We ran PET-MAD-S 1.6 (machine-learned potential) on CuAg3S2 (I41/a, No. 88) and found that its conventional cell volume is 923.8 Å³ and its number of atoms in the cell is 48.

When La2O2S (Pnnm) is calculated with LDA, the unit-cell volume (10 atoms) is 189.4 Å³.